Simulation summary

Q: What does r²SCAN+rVV10 give for KZnAsTe3 in P2_1/m?
A: The hull distance is 30 meV atom⁻¹, the cohesive energy (E_coh) is 2.70 eV per atom, the volumetric mass density is 4.91 g/cc and the ΔHf (incl. SOC) is -0.501 eV per atom.

Q: What does r²SCAN+U give for TbMn2O5 in Pbam (remark: 4f levels left out)?
A: The hull distance is 0.0 meV atom⁻¹, the volumetric mass density is 6.57 g/cc and the net moment of the non-4f electrons is 0.00 μB per formula unit.
Measurements on TbMn2O5 (Pbam) find a density of 6.52 g/cm³ (X-ray).

Task: estimate the r²SCAN result for Sm2Zn(SO4)2(TeO3)2 in P-1 (remark: 4f levels left out).
Answer: hull distance 0.0 meV atom⁻¹, volumetric mass density 5.10 g/cc and ΔHf (incl. SOC) -2.064 eV per atom

Task: estimate the r²SCAN+rVV10 result for Rb2CaEuP2 in P-4m2.
Answer: hull distance 34 meV atom⁻¹, cohesive energy (E_coh) 3.16 eV per atom and volumetric mass density 3.50 g/cc

Task: estimate the r²SCAN+U result for K5Ti3F14 in P4/mnc.
Answer: hull distance 0.0 meV atom⁻¹ and volumetric mass density 2.89 g/cc

Q: What does r²SCAN give for CsNpWO6 in Imma?
A: The hull distance is 39 meV atom⁻¹, the cohesive energy (E_coh) is 6.06 eV per atom, the volumetric mass density is 6.89 g/cc and the ΔHf (incl. SOC) is -2.730 eV per atom.

Task: estimate the r²SCAN+rVV10 result for Rh3SBr7 in P3m1.
Answer: hull distance 25 meV atom⁻¹, cohesive energy (E_coh) 3.36 eV per atom and volumetric mass density 5.64 g/cc

Task: estimate the r²SCAN+rVV10 result for Cd(XeF2)(BF4)2 in P2_1/c.
Answer: hull distance 3 meV atom⁻¹, cohesive energy (E_coh) 4.11 eV per atom, volumetric mass density 3.97 g/cc and ΔHf (incl. SOC) -2.483 eV per atom

Q: What does r²SCAN+U give for CaCu3Cr2Sb2O12 in Pn-3?
A: The hull distance is 0.0 meV atom⁻¹, the volumetric mass density is 6.16 g/cc and the ΔHf (incl. SOC) is -1.810 eV per atom.

Q: What does r²SCAN+U give for K2Mn(OH)6 in R-3?
A: The hull distance is 0.0 meV atom⁻¹ and the volumetric mass density is 2.71 g/cc.

Q: What does r²SCAN+rVV10 give for FrCuBr3 in I4/mmm?
A: The hull distance is 0.0 meV atom⁻¹, the volumetric mass density is 5.75 g/cc and the ΔHf (incl. SOC) is -1.088 eV per atom.

Task: estimate the r²SCAN+U result for Ra3TiTa2O9 in P-1.
Answer: hull distance 0.0 meV atom⁻¹, volumetric mass density 9.46 g/cc and ΔHf (incl. SOC) -3.250 eV per atom

Q: What does r²SCAN+rVV10 give for ordered Cs0.75K0.25Br in Cmmm?
A: The hull distance is 46 meV atom⁻¹, the cohesive energy (E_coh) is 3.14 eV per atom and the volumetric mass density is 3.56 g/cc.

Q: What does r²SCAN give for CuFe3Cr8S16 in R3m?
A: The hull distance is 2 meV atom⁻¹, the cohesive energy (E_coh) is 4.26 eV per atom and the volumetric mass density is 3.93 g/cc.

Q: What does r²SCAN+rVV10 give for C13H14BClN4O4 in P-1?
A: The hull distance is 224 meV atom⁻¹, the cohesive energy (E_coh) is 5.00 eV per atom and the volumetric mass density is 1.56 g/cc.

Task: estimate the r²SCAN+U result for ZnNiSnF6 in P312.
Answer: hull distance 50 meV atom⁻¹, volumetric mass density 4.75 g/cc and ΔHf (incl. SOC) -2.390 eV per atom